DFT results

Task: estimate the r2SCAN+rVV10 result for AgBi2SbTe4 [P2/m].
Answer: V/N 30 Å³/atom

Q: What does DFT-r2SCAN give for orthorhombic TbAl [Pbcm, orthorhombic]?
A: The ε′(633 nm) is -2.6 and the absorptive part ε_2 of the complex permittivity for 633 nm light is 20.

Task: estimate the DFT-r2SCAN result for monoclinic MnPd₈Ga₂ [C2/m, monoclinic].
Answer: density of states at the Fermi level 0.39 per eV per atom

Q: What does r2SCAN with HSE06 band edges give for Nd_Sc in orthorhombic ScAlN₂ [Pmc2₁, orthorhombic] (remark: 4f levels left out)?
A: The ε(0/+1) − E_v is 0.34 eV and the E_c − ε(0/+1) is 3.88 eV.

Task: estimate the PBE0 result for the (Zn_Ga + Sn_In) complex in monoclinic IGZO [P2/m, monoclinic] (ordered arrangement of the alloy atoms).
Answer: ε(0/+1) − E_v 0.74 eV

Task: estimate the MACE-MPA-0 (machine-learned potential) result for VCrPt2 [P4/mmm] (1 + 1 superlattice).
Answer: bulk modulus B 191 GPa

Q: What does DFT-PBEsol give for trigonal GaAl₃P₃Sb [P3m1, trigonal]?
A: The lowest optical-branch frequency at the BZ center (negative for an imaginary mode) is 48.71 cm^-1.

Task: estimate the DFT (LDA) result for AgHSe [Aem2].
Answer: lowest optical-branch frequency at the BZ center (negative for an imaginary mode) 33.21 cm^-1

Q: What does DFT-r2SCAN give for monoclinic CeSm₂YN₄ [P2/m, monoclinic]?
A: The minimum Ce–N interatomic distance is 2.47 Å, the minimum Y–N interatomic distance is 2.47 Å and the minimum Sm–N interatomic distance is 2.53 Å.

Q: What does DFT-r2SCAN give for Ta2N [P-31m]?
A: The electric field gradient V_zz at Ta is -8.65 ×10²¹ V/m², the asymmetry parameter of the electric field gradient at Ta is 0.17, the abs(C_Q) for Ta is 663 MHz and the frequency of the uppermost Ta NQR line is 142 MHz.

Q: What does DFT-r2SCAN give for tetragonal YRu₂RhC [P4/mmm, tetragonal]?
A: The bulk modulus B is 226 GPa.

Task: estimate the r2SCAN+U+rVV10 result for monoclinic TlFeCl₄ [P2₁/m, monoclinic].
Answer: avg. spin mag. moment per Fe (own + induced) 5 μ_B